Crystal	Symmetry	Case	Theory	Result
CdAgPd2	I4/mmm, tetragonal	-	isotropic Eliashberg theory in PBEsol	isotropic Migdal–Eliashberg critical temperature 0.0 K
CaSO4	P6422	-	HSE06 hybrid DFT	calculated band gap Eg 7.60 eV
AuLiI4	Pc, monoclinic	-	optB86b-vdW	density 5.81 g/cc; energy relative to competing phases 30 meV per atom
GaIn3P4	P-43m, cubic	-3% biaxial strain in the (001) plane	GLLB-SC	direction-averaged hole mass mh (harmonic mean) 0.218 m_e
MnSn2F6	Fmm2	-	r2SCAN+rVV10	formation enthalpy -2.55 eV atom⁻¹
GdLa2O4Cl	P4/mmm, tetragonal	-	a learned potential, which relaxed it where DFT didn't	volume of the structure optimised with an ML potential alone 18.08 Å³/atom; formation energy of the structure optimised solely with a machine-learnt potential -3.556 eV atom⁻¹; E_hull (ML potential only, no DFT relaxation) 139 meV per atom
TaZrCaN3	P3m1, trigonal	-	r2SCAN meta-GGA	density 8.07 g/cc; energy relative to competing phases 57 meV per atom; cohesion energy 6.59 eV atom⁻¹; density of states at the Fermi level 0.18 per eV per atom
TiHf2C2N	P-3m1, trigonal	-	DFT (PBEsol)	calculated band gap Eg 0.00 eV
Ga2BeRu	I4/mmm, tetragonal	-	a learned potential, harmonic, on a structure that the potential relaxed and DFT didn't	wavenumber of the lowest-lying q = 0 optical phonon computed with an ML potential (negative for an unstable mode) 159 1/cm; ω_max(Γ) (MLIP, no LO-TO splitting) 338 1/cm; lowest vibrational wavenumber among modes that double the unit cell (machine-learned force field, negative when imaginary) -152 1/cm; imaginary soft-mode frequency from an ML potential (most negative value, 0 if none) -152 1/cm; maximum phonon frequency (machine-learning potential) 353 1/cm
BiSb3Te6	-	sheet	DFT (PBEsol)	direction-averaged hole mass mh (harmonic mean) 0.624 m_e
ScZnAl2	P4/mmm	-	r2SCAN with the coupling to phonons	Sommerfeld constant γ from r2SCAN 3.24 mJ/(mol K²)
InSc2CuS4	Cmcm, orthorhombic	-	r2SCAN+rVV10	density 4.15 g/cc; energy relative to competing phases 72 meV per atom; cohesion energy 4.93 eV atom⁻¹
GaSiTe	R-3m, rhombohedral	-	r2SCAN+rVV10	formation enthalpy -0.25 eV atom⁻¹
NbNaTe2	R3m, rhombohedral	-	r2SCAN meta-GGA	density 6.04 g/cc; energy relative to competing phases 17 meV per atom; cohesion energy 3.77 eV atom⁻¹
KCoPt3O8	R-3m	-	r2SCAN meta-GGA	formation enthalpy -0.94 eV atom⁻¹
CaZn(CO3)2	P-4	-	HSE06 hybrid DFT	calculated band gap Eg 5.78 eV
Cu2Tl2SiS4	Ccce, orthorhombic	-	r2SCAN+rVV10	density 6.16 g/cc; energy relative to competing phases 9 meV per atom; cohesion energy 3.89 eV atom⁻¹
MoTe2O7	P21/c	-	r2SCAN meta-GGA	magnetization M 0.00 Bohr magnetons per atom
B3 AlSb	-	-3% biaxial strain in the (110) plane	PET-MAD-S 1.6 (machine-learned potential)	E_strain 17.70 meV per atom; direction-averaged in-plane stress σip (positive for tension) -3.305 GPa
Pt3Cs2Se4	R-3m, rhombohedral	-	DD-r2SCANH with spin-orbit coupling	minimum direct energy gap less the fundamental gap with the dielectric-dependent hybrid DD-r²SCANH 0.13 eV
TiSi3Se4S4	P-4	-	vdW-DF-cx	density 3.34 g/cc; energy relative to competing phases 107 meV per atom
Pb3ZnAg2Ca3	P-6m2, hexagonal	-	DFT (PBEsol)	formation enthalpy -0.37 eV atom⁻¹
ZrHf2S	R3m, rhombohedral	-	r2SCAN meta-GGA	density 9.73 g/cc; energy relative to competing phases 143 meV per atom; cohesion energy 6.13 eV atom⁻¹; density of states at the Fermi level 0.63 per eV per atom
AlInScN3	P3m1, trigonal	+1% uniaxial strain along [0001]	DFT (PBEsol)	isotropic aggregate VS 4.589 km/s; Debye temperature derived from elastic moduli 687.4 K